[r2SCAN meta-GGA] InVF6 in Fm-3m, on the lattice of LuVF6 (remark: doubtful: the average over energy may be far from the value at the Fermi level itself, and can even change the other way): density of states within about 0.2 eV of the Fermi level = 1.017 states/eV per atom
[HSE06 hybrid DFT] Nb₂Ni₂GeSi (010) surface in Pmc2₁, thickness t = 7.1 Å: density of states within about 0.2 eV of the Fermi level = 0.600 states/eV per atom
[SOGGA] Co₂Pt₃Ni₂ in I4mm, +1.2% uniaxial strain parallel to [110]: density of states within about 0.2 eV of the Fermi level = 1.193 states/eV per atom, spin polarisation near the Fermi level = -61.97 %, largest spin moment on one atom = 1.955 μB
[r2SCAN+SOC] NbZr₂CN₂ in I4mm, keeping the HfZr₂CN₂ lattice: density of states within about 0.2 eV of the Fermi level = 0.319 states/eV per atom